| crystal | space group | case | method | calculated band gap [eV] |
|---|---|---|---|---|
| tetragonal TaTl₂KSe₄ | I4̄2m | cell parameters taken from RbTl₂TaSe₄ | DFT-PBEsol | 2.05 |